Simulation summary

TiTa2Os5B2 (P4/mbm) was studied in PBE, where its ρ_calc equals 17.14 g/cm³, its decomposition energy ΔE_d (compound minus competing phases) equals -15 meV atom⁻¹, its atomisation energy per atom equals 8.10 eV/atom and its density of states at the Fermi energy equals 0.30 per eV per atom.
Li4Pt3Bi3 (Imm2) was studied in r2SCAN, where its ρ_calc equals 10.61 g/cm³, its atomisation energy per atom equals 3.55 eV/atom and its density of states at the Fermi energy equals 0.37 per eV per atom.
Within r2SCAN, Cs2Sb2O5 (P4/nmm) is found to have a ρ_calc of 4.66 g/cm³, a decomposition energy ΔE_d (compound minus competing phases) of 165 meV atom⁻¹ and an atomisation energy per atom of 3.80 eV/atom.
alpha-BiI (C2/m) was studied in r²SCAN+D4, where its ρ_calc equals 6.75 g/cm³ and its decomposition energy ΔE_d (compound minus competing phases) equals 11 meV atom⁻¹.